CPb₃ (space group Pm, #6) / DFT-PBEsol / unit-cell volume (Z = 3): 341.4 Å³
Mn₃Ru₃Sn₂ (space group P4mm, #99) / DFT-PBE (remark: doubtful) / volume of the conventional unit cell: 124.4 Å³ / number of atoms in the cell: 8
Ba2AgCuTe2F2 (space group P-4m2) / SevenNet-l3i5 (machine-learned potential) / unit cell volume (Z = 1): 197.7 Å³
SrCu2Sn (space group R-3m) / PET-MAD-S 1.6 (machine-learned potential) / unit-cell volume (hexagonal axes): 274.6 Å³ / number of atoms in the cell: 12 / volume per atom: 22.88 Å³
Ge₂C (space group C222₁, #20) / GFN1-xTB (tight binding) / volume of the unit cell (Z = 8): 359.6 Å³
AgHg₂AlS₄ (space group I4̄2m, #121) / r²SCAN+rVV10 / volume of the unit cell (16 atoms): 371.0 Å³
Pb₂Cd₆Se₇S (space group Cm, #8) / DFT-HSE06 / volume of the conventional unit cell: 789.9 Å³ / number of atoms in the cell: 32
Ni4MnCu3 (space group Fmm2) / PET-OMat-S (machine-learned potential) / unit cell volume (Z = 4): 364.1 Å³
Y₃Ir₂PdSn₃ (space group P6̄2m, #189) / DFT-r2SCAN / unit cell volume: 190.8 Å³ / number of formula units Z: 1
perite (PbBiO₂Cl) / DFT-PBE / unit cell volume: 411.0 Å³ / number of formula units Z: 4 / volume per atom: 20.55 Å³
Ge₂Ga₂Te₅ (space group P3̄m1, #164) / r²SCAN+rVV10 / cell volume (Z = 1): 242.4 Å³
TaNb3PN3 (space group Cm) / DFT-PBEsol / unit cell volume: 190.0 Å³ / number of formula units Z: 2 / volume per atom: 11.88 Å³
Zr2VNi4Si4 (space group Imm2) / DFT-r2SCAN / unit cell volume (Z = 2): 297.9 Å³
ZrTiSe₂S₂ (space group Cmmm, #65) / DFT-PBEsol / volume of the unit cell: 266.3 Å³ / number of formula units Z: 2 / volume per atom: 22.19 Å³
AsSb₃Se₂Te₄ (space group R3m, #160) / PBE+D3(BJ) / volume of the conventional unit cell (hexagonal axes): 850.6 Å³ / number of formula units Z: 3
Bi₂CdO₆ (space group P3̄1m, #162) / r²SCAN+rVV10 / volume of the conventional unit cell (9 atoms): 125.1 Å³
TiNiGa (space group P6̄2m, #189) / PET-OMat-S (machine-learned potential) / volume of the unit cell (Z = 3): 125.3 Å³
L12 MgAg₃ / DFT-r2SCAN / cell volume: 69.84 Å³ / number of formula units Z: 1
MnAlSn (space group Pnma) / DFT-HSE06 / cell volume: 181.1 Å³ / number of formula units Z: 4
MgTe (space group Pnnm, #58) / DFT-r2SCAN / cell volume (Z = 4): 277.6 Å³
PtAlO₄ (space group Pmmm, #47) / DFT-r2SCAN / cell volume (12 atoms): 120.6 Å³
BaTe₃ (space group P4̄2₁m, #113) / PBE0 / conventional cell volume (Z = 2): 286.1 Å³
In₂GaP₂As (space group Imm2, #44) / MACE-MPA-0 (machine-learned potential) / unit cell volume: 307.6 Å³ / number of formula units Z: 2 / volume per atom: 25.64 Å³
Sr₅CuIn₂ (space group Ima2, #46) / DFT-r2SCAN / unit cell volume: 1198 Å³ / number of formula units Z: 4
TaWN₂ (space group P4/mmm, #123) / revTPSS / unit cell volume (4 atoms): 41.76 Å³
Hg₄Mg₃Se₂Te₅ (space group R3m, #160) / PET-OMAD-S (machine-learned potential) / unit cell volume (hexagonal axes, 42 atoms): 1352 Å³
Ti2GeO2 (space group C2/m) / DFT-r2SCAN / cell volume: 487.6 Å³ / number of formula units Z: 8
LaBi (space group Fm3̄m, #225) / PBE+D4 / volume of the conventional unit cell: 287.0 Å³ / number of atoms in the cell: 8 / volume per atom: 35.87 Å³
PtPdZn (space group I4mm) / r²SCAN-L / conventional cell volume: 88.32 Å³ / number of formula units Z: 2
WMoO₄Br₄ (space group Pm, #6) / rev-vdW-DF2 / unit cell volume: 250.3 Å³ / number of formula units Z: 1
ordered Sr₀.₅Ca₀.₅Se₂ (space group P2/c, #13) / DFT-PBEsol / cell volume: 329.6 Å³ / number of atoms in the cell: 12
rock-salt PbSe (space group Fm-3m) / DFT-PBEsol / volume of the unit cell: 227.2 Å³ / number of atoms in the cell: 8 / volume per atom: 28.41 Å³